Computed values

tetragonal Ba2CuAgN (space group P4/mmm)
functional: SOGGA
frequency of the lowest Γ-point optical mode (negative values denote imaginary frequencies): 35.51 1/cm

hexagonal CSi3 (space group P-6m2)
functional: r2SCAN meta-GGA
frequency of the lowest Γ-point optical mode (negative values denote imaginary frequencies): 92.99 1/cm

tetragonal LuIn2Al (space group P4/mmm)
functional: PET-OMAD-S (machine-learned potential)
frequency of the lowest Γ-point optical mode (negative values denote imaginary frequencies): 82.82 1/cm

orthorhombic tin dioxide (space group Pbca)
functional: DFT (PBEsol)
frequency of the lowest Γ-point optical mode (negative values denote imaginary frequencies): 93.13 1/cm

cubic ScIrCoGa (space group F-43m)
functional: vdW-DF3-opt1
frequency of the lowest Γ-point optical mode (negative values denote imaginary frequencies): 176.0 1/cm

monoclinic SrAg2GeS2Se2 (space group C2)
functional: PET-OMat-S (machine-learned potential)
frequency of the lowest Γ-point optical mode (negative values denote imaginary frequencies): 44.47 1/cm

hexagonal Ag3In2Ge (space group P6/mmm)
functional: DFT-LDA
frequency of the lowest Γ-point optical mode (negative values denote imaginary frequencies): -40.77 1/cm

rhombohedral Cs3K2AuSb2 (space group R-3m), biaxial ε_∥ = +2.4%, (0001) plane
functional: r2SCAN+D3(BJ)
frequency of the lowest Γ-point optical mode (negative values denote imaginary frequencies): 32.41 1/cm
average ε_∞: 6.232
direction-averaged n(0): 2.496

hexagonal SiSn (space group P6_3mc), biaxial ε_∥ = -1%, (0001) plane
functional: GFN1-xTB (tight binding)
frequency of the lowest Γ-point optical mode (negative values denote imaginary frequencies): 26.36 1/cm

trigonal Mg2Y2LuIn (space group P-3m1), biaxial ε_∥ = +0.75%, (0001) plane
functional: DFT (PBEsol)
frequency of the lowest Γ-point optical mode (negative values denote imaginary frequencies): 74.22 1/cm

orthorhombic GaB3Sb3As (space group Pmm2)
functional: r2SCAN meta-GGA
frequency of the lowest Γ-point optical mode (negative values denote imaginary frequencies): 89.73 1/cm

orthorhombic Sc3N2S (space group Immm)
functional: PET-OMAD-S (machine-learned potential)
frequency of the lowest Γ-point optical mode (negative values denote imaginary frequencies): 141.4 1/cm

tetragonal NaH2N (space group P-42_1m)
functional: DFT-LDA
frequency of the lowest Γ-point optical mode (negative values denote imaginary frequencies): 153.8 1/cm

hcp iridium (space group P6_3/mmc), +3.6% biaxial strain in (11-20), no Poisson relaxation
functional: PET-OMat-S (machine-learned potential)
frequency of the lowest Γ-point optical mode (negative values denote imaginary frequencies): 89.42 1/cm

tetragonal TaIr2Cu (space group I4/mmm), biaxial ε_∥ = -1.6%, (001) plane
functional: PET-MAD-S 1.6 (machine-learned potential)
frequency of the lowest Γ-point optical mode (negative values denote imaginary frequencies): 125.9 1/cm

monoclinic lithium metathiogermanate (space group Cc)
functional: DFT (PBEsol)
frequency of the lowest Γ-point optical mode (negative values denote imaginary frequencies): 73.60 1/cm
average ε_∞: 4.880
direction-averaged n(0): 2.209

monoclinic K2SnHfSe4 (space group P2/m), strained +2.25% in shear between [100] and [010]
functional: r2SCAN meta-GGA
frequency of the lowest Γ-point optical mode (negative values denote imaginary frequencies): 51.57 1/cm

orthorhombic GeHf3C3Sn (space group Amm2)
functional: r2SCAN meta-GGA
frequency of the lowest Γ-point optical mode (negative values denote imaginary frequencies): 44.97 1/cm

rhombohedral Zr2V3Cr (space group R-3m)
functional: MACE-MPA-0 (machine-learned potential)
remark: doubtful: it relaxed to a cell whose proportions differ from the given one's by over 8%
frequency of the lowest Γ-point optical mode (negative values denote imaginary frequencies): 121.8 1/cm

tetragonal Co2AgCu (space group I4/mmm)
functional: DFT (PBEsol)
frequency of the lowest Γ-point optical mode (negative values denote imaginary frequencies): 136.3 1/cm

orthorhombic Zn4S3Se (space group Pmm2)
functional: DFT (PBEsol)
frequency of the lowest Γ-point optical mode (negative values denote imaginary frequencies): 67.21 1/cm
average ε_∞: 6.414
direction-averaged n(0): 2.533

Zr2RuRh (space group Fm-3m)
functional: SG4
frequency of the lowest Γ-point optical mode (negative values denote imaginary frequencies): 141.2 1/cm

tetragonal Sr4SbPBr2 (space group I-4m2), under 2 GPa
functional: DFT (PBEsol)
frequency of the lowest Γ-point optical mode (negative values denote imaginary frequencies): 54.85 1/cm

tetragonal lead(IV) sulfide (space group I4/mcm), fixed PbSe2 cell
functional: N12
frequency of the lowest Γ-point optical mode (negative values denote imaginary frequencies): -59.31 1/cm